compound & space group & method & remark & result \\
\hline
tetragonal MoFe3Si2 & P4/mmm, no. 123 & HISS & - & unit cell volume 63.67 Å³; number of atoms in the cell 6 \\
tetragonal TbOI & P4/nmm, no. 129 & r²SCAN+rVV10 & - & unit cell volume (Z = 2) 141.9 Å³ \\
Ag5Pd & R32 & EAM (force field) & - & unit cell volume (hexagonal axes, 18 atoms) 300.8 Å³ \\
PbSrZr2O6 & I-42m & MACE-MPA-0 (machine-learned potential) & - & unit cell volume (20 atoms) 290.6 Å³ \\
La2Rh3Au & R-3m & optB86b-vdW & - & unit cell volume (hexagonal axes, 18 atoms) 347.5 Å³ \\
In3GaAl3Sb7 & R3m & DFT-PBEsol & - & unit cell volume (hexagonal axes) 1317 Å³; number of formula units Z 3 \\
tetragonal NaCsSe & P4/nmm, no. 129 & DFT-PBE & - & unit cell volume 244.3 Å³; number of atoms in the cell 6 \\
tetragonal MgBeSn2As4 & I-4, no. 82 & r²SCAN+rVV10 & - & unit cell volume 392.8 Å³; number of formula units Z 2 \\
tetragonal LaVNiP2 & I-4m2, no. 119 & DFT-PBEsol & - & unit cell volume (Z = 2) 165.8 Å³ \\
cubic TiCuAl & F-43m, no. 216 & DFT (LDA) & - & unit cell volume 184.8 Å³; number of atoms in the cell 12 \\
Cd3S2Te & P3m1 & DFT (LDA) & - & unit cell volume (Z = 1) 158.2 Å³ \\
rhombohedral K3Er3NpS8 & R-3m, no. 166 & r²SCAN+rVV10 & - & unit cell volume (hexagonal axes) 1200 Å³; number of atoms in the cell 45; volume per atom 26.66 Å³ \\
CsCl-type LaCd & Pm-3m, no. 221 & DFT-PBE & - & unit cell volume (Z = 1) 61.24 Å³ \\
CdI2-type HfSe2 & - & MACE-MPA-0+D3(BJ) (machine-learned potential) & - & unit cell volume (Z = 1) 71.74 Å³; volume per atom 23.91 Å³ \\
hexagonal AlB5P6 & P-62m, no. 189 & MACE-MPA-0+D3(BJ) (machine-learned potential) & doubtful: it relaxed to a cell whose proportions differ from the given one's by over 8% & unit cell volume (12 atoms) 205.1 Å³ \\
monoclinic BiMn2O6 & C2/m, no. 12 & r²SCAN+U & - & unit cell volume 209.7 Å³; number of formula units Z 2 \\
rhombohedral YRuCo2Ga4 & R-3m, no. 166 & MACE-MPA-0 (machine-learned potential) & - & unit cell volume (hexagonal axes) 378.2 Å³; number of formula units Z 3 \\
orthorhombic Ta4Cu2Ni & Cmmm, no. 65 & SevenNet-l3i5 (machine-learned potential) & - & unit cell volume (Z = 2) 212.7 Å³ \\
tetragonal Cu2FeO4 & I41/amd, no. 141 & r²SCAN+U & - & unit cell volume 307.2 Å³; number of formula units Z 4 \\
tetragonal LiNbFe2P2 & P4/nmm, no. 129 & DFT-r2SCAN & - & unit cell volume (Z = 2) 161.8 Å³ \\
K3NaSn2S6 & C2/m & r²SCAN+rVV10 & - & unit cell volume 572.9 Å³; number of formula units Z 2 \\
InGaSb2 & Pmm2 & DFT-r2SCAN & - & unit cell volume 103.0 Å³; number of formula units Z 1; volume per atom 25.75 Å³ \\
tetragonal YVO4 & I41/amd, no. 141 & DFT (LDA) & - & unit cell volume (24 atoms) 307.0 Å³; volume per atom 12.79 Å³ \\
triclinic ordered HfTe0.5Se0.5S4 & P-1, no. 2 & HSE06+D3(BJ) & - & unit cell volume 257.9 Å³; number of atoms in the cell 12; volume per atom 21.49 Å³ \\
tetragonal Li2MgTiSe4 & I-4, no. 82 & DFT (LDA) & - & unit cell volume 376.2 Å³; number of formula units Z 2 \\
layered alpha-LiAlO2 & - & PBE+D4 & - & unit cell volume (hexagonal axes, Z = 3) 96.50 Å³ \\
cubic In4As3Bi & P-43m, no. 215 & revTPSS & - & unit cell volume 247.1 Å³; number of formula units Z 1 \\
AsF5 & P63/mmc & rev-vdW-DF2 & - & unit cell volume (Z = 2) 181.8 Å³ \\
monoclinic Sr2CaTeO6 & C2/m, no. 12 & DFT-r2SCAN & - & unit cell volume 279.0 Å³; number of atoms in the cell 20; volume per atom 13.95 Å³ \\
monoclinic Sc4TaN5 & C2/m, no. 12 & DFT-r2SCAN & - & unit cell volume (Z = 2) 221.4 Å³ \\
monoclinic La4Ga2Si3Ge3 & C2, no. 5 & PET-OMAD-S (machine-learned potential) & - & unit cell volume 531.3 Å³; number of formula units Z 2; volume per atom 22.14 Å³ \\
Ba2Cd3Bi4 & Cmce & r²SCAN+rVV10 & - & unit cell volume (36 atoms) 1133 Å³ \\